Simulation summary

Calculations on Ti7N8 [Fm-3m, cubic] (spin-orbit: if heavy) with r²SCAN with the coupling to phonons yield a Sommerfeld constant from r2SCAN with any spin-orbit coupling correction included of 14.95 mJ/(mol K²).

Calculations on Cu2ScInO4 [R-3m] with HSE06 yield a mass per unit volume of 5.499 g/cm³, an avg. NN distance r_NN of 1.913 angstrom, a length of lattice vector a of 3.265 angstrom, a length of lattice vector c of 68.85 angstrom and a mean bond length between the Sc site and its 6 nearest neighbours of 2.131 angstrom.

Calculations on NiCu6Au5 [Cmmm, orthorhombic] with r2SCAN yield a calculated bandgap energy of 0.00 eV.

Calculations on ordered K1.5Na0.5AgSb [Pm, monoclinic] with r²SCAN+rVV10 shifted to the HSE06 gap yield a static index of refraction (electronic only) of 2.78, an electronic contribution to the dielectric constant of 7.76, a real refractive index (589 nm) of 3.99, a Δn(λ → ∞) of 0.534, a refractive-index anisotropy at 589 nm of 1.594 and an optical absorption edge at 1 μm⁻¹ (direct transitions only) of 1.92 eV.

With r²SCAN+rVV10, we obtain for the (100) surface plane of Rb4Ta5W10N20 [Amm2, orthorhombic] a specific surface energy of 0.51 J/m^2.

Calculations on the (131) surface plane of BaLu2O4 [Cmcm, orthorhombic] with r2SCAN yield a specific surface energy of 0.98 J/m^2.

Calculations on VFeCoZn [F-43m] with r2SCAN yield a CIELAB lightness L* of 81, a redness (a*) of -2, a b* value of -5 and a colour coordinate C* (CIELAB) of 5.

With HISS+SOC, we obtain for NaBiHf2O6 [Imm2, orthorhombic] (-1% uniaxial strain along [001]) a min. optical phonon freq. at Γ (imag. as negative) of 50.74 cm⁻¹.